Simulation summary

Calculations on RuAl2 in P4/mmm with DFT-PBEsol yield a unit cell volume (Z = 1) of 49.65 Å³. With r²SCAN+D3(BJ), we obtain for cubic He in No. 223 (remark: doubtful: two programs disagree under rVV10) a cell volume (8 atoms) of 350.5 Å³. With r²SCANh, we obtain for orthorhombic Be3N2 in No. 36 a unit-cell volume (Z = 4) of 208.0 Å³. With r²SCAN+rVV10, we obtain for AgCdTaS4 in I222 a unit cell volume of 349.0 Å³ and a number of atoms in the cell of 14. With SevenNet-l3i5 (machine-learned potential), we obtain for MgRhP2 in R3m a volume of the unit cell (hexagonal axes) of 248.1 Å³ and a number of atoms in the cell of 12. Calculations on cubic Sc2IrCu in No. 225 with DFT-r2SCAN yield a unit-cell volume (16 atoms) of 267.5 Å³. Calculations on Pd2As in Cmc21 with r²SCAN+rVV10 yield a volume of the conventional unit cell (24 atoms) of 368.9 Å³. With DFT-PBEsol, we obtain for hexagonal Mn3Ge in No. 194 a cell volume V of 91.94 Å³ and a number of formula units Z of 2. With DFT-r2SCAN, we obtain for Pa2Co2Al in P4/mbm a unit-cell volume (10 atoms) of 176.3 Å³ and a volume per atom of 17.63 Å³. With DFT-r2SCAN, we obtain for hexagonal WRe4C3 in No. 187 a volume of the conventional unit cell (Z = 1) of 89.92 Å³. With DFT-PBEsol, we obtain for trigonal Hf2Co3Zn in No. 164 a unit cell volume (12 atoms) of 164.1 Å³. With DFT-r2SCAN, we obtain for Cs2AgCl7 in I4/mmm a unit cell volume of 624.4 Å³ and a number of formula units Z of 2. Calculations on triclinic ReSb4 in No. 2 with PET-OMAD-S (machine-learned potential) yield a volume of the unit cell (Z = 2) of 259.9 Å³ and a volume per atom of 25.99 Å³. Calculations on monoclinic GeTeSe4 in No. 11 with r²SCAN+rVV10 yield a cell volume of 330.8 Å³, a number of formula units Z of 2 and a volume per atom of 27.57 Å³. With DFT-PBE, we obtain for CuMnO2 in C2/m a unit cell volume (8 atoms) of 94.56 Å³ and a volume per atom of 11.82 Å³. Calculations on monoclinic Al4GeO8 in No. 12 with DFT-PBEsol yield a volume of the unit cell (26 atoms) of 259.0 Å³. Calculations on tetragonal Ba2Al2P2N in No. 139 with DFT-PBEsol yield a volume of the unit cell (14 atoms) of 329.3 Å³. With PET-OMAD-S (machine-learned potential), we obtain for tetragonal YSi2TaO8 in No. 119 a conventional cell volume of 264.0 Å³, a number of atoms in the cell of 24 and a volume per atom of 11.00 Å³. With DFT-HSE06, we obtain for monoclinic Y6P2Sb3As in No. 8 a unit cell volume (24 atoms) of 632.0 Å³ and a volume per atom of 26.33 Å³. Calculations on Cs3RbF4 in Im-3m with PET-MAD-S 1.6 (machine-learned potential) yield a volume of the conventional unit cell (16 atoms) of 369.1 Å³ and a volume per atom of 23.07 Å³. Calculations on CaPd2Sb in R-3m with DFT-r2SCAN yield a conventional cell volume (hexagonal axes) of 259.4 Å³, a number of atoms in the cell of 12 and a volume per atom of 21.62 Å³. With PET-OMat-S (machine-learned potential), we obtain for orthorhombic ZnTiNiO4 in No. 74 a volume of the conventional unit cell of 306.1 Å³ and a number of formula units Z of 4. Calculations on orthorhombic ZrPd2Ag in No. 59 with DFT-r2SCAN yield a unit cell volume (8 atoms) of 134.1 Å³. Calculations on monoclinic Ag2CdSnSe2S2 in No. 6 with DFT-PBEsol yield a unit cell volume (Z = 1) of 203.9 Å³.